First-principles data

r²SCAN+rVV10 gives the YOI/ZrNBr vdW heterojunction an E<sub>b</sub> of 11.8 meV/Å^2, a d<sub>int</sub> of 3.71 angstrom and a potential step due to the interface dipole of 0.00743 eV.

r²SCAN+rVV10 predicts that the In2Se3-tet/PtSeS vdW heterojunction has an E<sub>b</sub> of 13.1 meV/Å^2, a d<sub>int</sub> of 3.37 angstrom and a potential step due to the interface dipole of -0.124 eV.

r²SCAN+rVV10 gives the Bi<sub>2</sub>Te<sub>3</sub>/GeH vdW heterojunction an E<sub>b</sub> of 8.46 meV/Å^2, a d<sub>int</sub> of 2.87 angstrom and a potential step due to the interface dipole of 0.00728 eV.

r²SCAN+rVV10 predicts that the Mo<sub>0.25</sub>W<sub>0.75</sub>S<sub>2</sub>/HfS<sub>2</sub> vdW heterojunction has an E<sub>b</sub> of 15.91 meV/Å^2, a d<sub>int</sub> of 3.336 angstrom and a potential step due to the interface dipole of -0.036 eV.

r²SCAN+rVV10 gives In2Se3-tet on GeI2 an E<sub>b</sub> of 10.86 meV/Å^2, a d<sub>int</sub> of 3.644 angstrom and a potential step due to the interface dipole of 0.044 eV.

r²SCAN+rVV10 gives the PbI<sub>2</sub>/WSi<sub>2</sub>N<sub>4</sub> vdW heterojunction an E<sub>b</sub> of 13.24 meV/Å^2, a d<sub>int</sub> of 3.519 angstrom and a potential step due to the interface dipole of 0.056 eV.

r²SCAN+rVV10 gives the Mo<sub>0.5</sub>W<sub>0.5</sub>S<sub>2</sub>/MoSe<sub>2</sub> vdW heterojunction an E<sub>b</sub> of 17.54 meV/Å^2, a d<sub>int</sub> of 3.499 angstrom and a potential step due to the interface dipole of -0.018 eV.

r²SCAN+rVV10 predicts that the SnSe<sub>2</sub>/HfNCl vdW heterojunction has an E<sub>b</sub> of 12.25 meV/Å^2, a d<sub>int</sub> of 3.501 angstrom and a potential step due to the interface dipole of 0.055 eV.